Calculated properties

Formula & Symmetry & Functional & Lowest optical-branch frequency at the BZ center (negative for an imaginary mode) [1/cm] \\
\hline
PdSn & Cmcm, #63 & LDA & 73.36 \\